| Formula | Space group | Method | Absorption cross section per unit volume of a small sphere in water from 400 to 700 nm [μm²/μm³] | Absorption cross section per unit volume of a small sphere in water from 700 to 1350 nm [μm²/μm³] |
|---|---|---|---|---|
| LaAgGa<sub>2</sub>Al<sub>4</sub> | P4/mmm | r2SCAN | 11 | 4.5 |
| Ni3Sb | Pmmn | r2SCAN | 23 | 6.2 |
| Ti<sub>3</sub>Pt<sub>4</sub> | R-3 | r2SCAN | 11 | 4.2 |
| delta-tungsten mononitride | P-6m2 | r2SCAN | 30 | 1.6 |